First-principles data

[rVV10] O1-NiO2, under uniaxial strain of -1.5% in the [0001] direction (remark: doubtful: it relaxed to a cell whose proportions differ from the given one's by over 8%): hole conductivity effective mass (directional harmonic mean) = 3.251 m₀, E_strain = 0.351 meV/atom, uniaxial stress (tension positive) = -0.783 GPa
[r2SCAN] TlAs(311) surface in No. 216 (remark: perhaps lowered by a distortion): surface energy per unit area = 0.48 J/m2
[r2SCAN] Sc3.75Al0.25C3 in No. 220, random mixed crystal: ΔH_mix = -14.3 meV/atom, ΔH_mix/[x(1 − x)] = -0.428 eV per shared site, ρ_calc = 3.79 g cm⁻³, relative volume of mixing ΔV_mix/V_Vegard = 1.0 %
[r2SCAN] pyrochlore Lu2Sn2O7: B_0 = 192 GPa
[r2SCAN] Rb2Pb2Ge2O7 in No. 164: stiffness matrix element C11 = 106 GPa, stiffness matrix element C12 = 40.0 GPa, stiffness matrix element C13 = 13.3 GPa, stiffness matrix element C33 = 58.1 GPa, stiffness matrix element C44 = 16.5 GPa, stiffness matrix element C14 = -4.1 GPa
[r2SCAN] MgTi2Ni2 in No. 127: resistivity–mean free path product along the worst axis = 24.5 ×10⁻¹⁶ Ω m²
[r²SCAN+rVV10] IrPdSb6 in C2/m: Ir–Sb nearest-neighbor distance = 2.63 Å, Pd–Sb nearest-neighbor distance = 2.67 Å
[r2SCAN] BaCuIn3 in No. 107: plasma frequency along the a axis = 5.6 eV, ħω_p,c = 4.8 eV
[r²SCAN+U] SrMnF4 in No. 63: heat of formation = -3.52 eV atom⁻¹
[r²SCAN+rVV10] NiSe in No. 166: energy of exfoliation = 31.1 meV/Å^2, exfoliation energy = 91 meV/atom, monolayer DOS at E_F = 0.70 per eV per atom, work function of the layer = 4.90 eV, layer thickness z_max − z_min from atomic coordinates = 3.23 Å
[r²SCAN+rVV10] Au6AlP3 in No. 2: net magnetic moment μ = 0.00 μ_B/atom
[r²SCAN+rVV10] melt-quenched amorphous 90.1HfO2·9.9La2O3 (remark: a learned potential made the glass): harmonic lattice specific heat C_V at 100 K = 0.122 J/(g K), harmonic lattice specific heat C_V at 150 K = 0.178 J/(g K), harmonic lattice specific heat C_V at 200 K = 0.222 J/(g K), harmonic lattice specific heat C_V at 250 K = 0.254 J/(g K), harmonic lattice specific heat C_V at room temperature = 0.278 J/(g K), harmonic lattice specific heat C_V at 400 K = 0.307 J/(g K)
[r²SCAN+rVV10] C6H16MgO8 in No. 14: average QTAIM atomic volume of Mg = 4.6 Å³, average QTAIM atomic volume of H = 4.3 Å³, average QTAIM atomic volume of C = 7.3 Å³, average QTAIM atomic volume of O = 16.8 Å³
[HSE06] LuB12H12 in No. 15: magnitude of the largest Lu magnetic moment within atomic spheres = 0.18 Bohr magnetons
[r²SCAN and HSE06] Ag2FeSiS4 in Pc: stiffness matrix element C44 = 15.9 GPa, stiffness matrix element C55 = 18.0 GPa, stiffness matrix element C66 = 14.8 GPa, stiffness matrix element C15 = 1.7 GPa, stiffness matrix element C25 = 0.0 GPa, stiffness matrix element C35 = 1.7 GPa
[r2SCAN] Ag3(PF6)Cl2 in C2/m: conduction-band effective mass = 0.54 m₀